monoclinic LaY5Sb3As3 in Cm, monoclinic by DFT (PBEsol) → cell volume 646.7 Å³, number of atoms in the cell 24
Li2InPb in Fm-3m by DFT (r2SCAN) → unit-cell volume (Z = 4) 330.4 Å³
monoclinic AgCrVO4 in P2_1/m, monoclinic by r2SCAN+U → unit-cell volume 777.7 Å³, number of atoms in the cell 70
rhombohedral GaInN2 in R3m, rhombohedral by PET-OMat-S (machine-learned potential) → unit cell volume (hexagonal axes) 166.9 Å³, number of formula units Z 3, volume per atom 13.91 Å³
tetragonal scandium tantalate in I4_1md, tetragonal by PET-OMat-S (machine-learned potential) → unit cell volume 291.8 Å³, number of formula units Z 4
TlFe3TiO7 in P312 by r2SCAN+U → unit-cell volume 162.0 Å³, number of formula units Z 1
NaCl-type magnesium selenide by SCAN → volume of the unit cell (Z = 4) 162.3 Å³
CoPd3Sn4 in P-3m1 by DFT (r2SCAN) → unit-cell volume (8 atoms) 153.8 Å³, volume per atom 19.23 Å³
rhombohedral CrMnTe2 in R3m, rhombohedral by DFT (PBE) → unit cell volume (hexagonal axes) 374.2 Å³, number of formula units Z 3, volume per atom 31.18 Å³
orthorhombic MgHgS2 in Pna2_1, orthorhombic by DFT (PBEsol) → unit-cell volume 381.9 Å³, number of formula units Z 4
tetragonal BiSbOS2 in P4/nmm, tetragonal by SevenNet-l3i5+D3(BJ) (machine-learned potential) → unit cell volume (Z = 2) 204.7 Å³
trigonal Mg5HgO6 in P-3m1, trigonal by DFT (PBEsol) → unit-cell volume 121.6 Å³, number of atoms in the cell 12
tetragonal HfNb2Si2 in P4/mbm, tetragonal by PET-OMat-S (machine-learned potential) → conventional cell volume (Z = 2) 166.1 Å³
orthorhombic MgTa2Se4 in Pnnm, orthorhombic by DFT (r2SCAN) → unit cell volume 286.6 Å³, number of formula units Z 2
tetragonal Zn2AgInTe4 in I-42m, tetragonal by DFT (PBEsol) → conventional cell volume 485.9 Å³, number of atoms in the cell 16
matlockite (PbFCl) in P4/nmm, tetragonal by PET-OMat-S (machine-learned potential) → unit cell volume (6 atoms) 126.7 Å³
trigonal Ra3SeS2 in P-3m1, trigonal by r2SCAN+rVV10 → volume of the conventional unit cell 221.3 Å³, number of atoms in the cell 6
hexagonal InAu2Sb in P-6m2, hexagonal by DFT (r2SCAN) → unit cell volume (4 atoms) 91.58 Å³
K2HoNpO6 in Fm-3m by DFT (r2SCAN) → unit cell volume (40 atoms) 612.4 Å³, volume per atom 15.31 Å³
LiSrBS3 in Pnma by DFT (r2SCAN) → cell volume (24 atoms) 487.0 Å³
AgReF6 in R-3 by DFT (r2SCAN) → cell volume (hexagonal axes, Z = 3) 370.1 Å³
Cd4Al6O12Te in I-43m by hybrid DFT (HSE06) → unit cell volume 723.6 Å³, number of atoms in the cell 46, volume per atom 15.73 Å³
tetragonal tantalum oxytribromide in P4_2/mnm, tetragonal by r2SCAN+rVV10 → unit-cell volume (Z = 4) 515.6 Å³
austenite (iron) by DFT (LDA) (remark: not the ground state; doubtful) → unit cell volume 38.64 Å³, number of atoms in the cell 4, volume per atom 9.660 Å³
NiAg8 in I4/mmm by EAM (force field) → cell volume (Z = 2) 297.9 Å³
orthorhombic sodium gallate in Pbca, orthorhombic by DFT (r2SCAN) → unit cell volume (64 atoms) 828.2 Å³
monoclinic zinc pyrophosphate in C2/c, monoclinic by DFT (r2SCAN) → unit cell volume 488.0 Å³, number of atoms in the cell 44
hexagonal strontium oxide in P6_3/mmc, hexagonal by rigid-ion Morse (force field) → volume of the conventional unit cell (4 atoms) 83.94 Å³
Ag4InSn2Sb in Pmm2 by DFT (PBEsol) → unit-cell volume 169.7 Å³, number of formula units Z 1
orthorhombic cadmium selenate in Pmn2_1, orthorhombic by DFT (LDA) → unit cell volume (Z = 2) 156.0 Å³
CsVP2S7 in C2 by hybrid DFT (HSE06) → unit cell volume 591.9 Å³, number of formula units Z 2
Zr8Nb8SnSb7 in P4mm by DFT (r2SCAN) → volume of the unit cell (Z = 1) 508.8 Å³